First-principles data

Crystal & Symmetry & Theory & Result \\
\hline
BaSr2In9 & R-3m, rhombohedral & r2SCAN & second-order elastic constant C11 56.6 GPa; second-order elastic constant C12 30.1 GPa; second-order elastic constant C13 30.1 GPa; second-order elastic constant C33 56.0 GPa; second-order elastic constant C44 6.5 GPa; second-order elastic constant C14 -7.2 GPa \\
YPd2Ge2 & P4/nmm, tetragonal & r2SCAN & second-order elastic constant C13 117 GPa; second-order elastic constant C33 161 GPa; second-order elastic constant C66 27.5 GPa \\